Simulation summary

At the PBE+D4+U level, Cs₂CuAlBr₆ [#225] shows a unit cell volume of 1169 Å³ and a number of atoms in the cell of 40.